First-principles data

Compound	Symmetry	Functional	Result
Sb2Sc2SeS3Te2	Cm	r2SCAN+D3(BJ)	unit cell volume 527.0 Å³; number of atoms in the cell 20
tetragonal SnMgO₂ (tin magnesium oxide)	P4mm, No. 99	r2SCAN+rVV10	unit cell volume (Z = 1) 69.38 Å³
trigonal SiGe	P3m1, No. 156	DFT (PBEsol)	unit cell volume 170.0 Å³; number of formula units Z 4; volume per atom 21.25 Å³
triclinic HfAuCl₆ (hafnium gold chloride)	P1̄, No. 2	rVV10	unit cell volume 201.3 Å³; number of atoms in the cell 8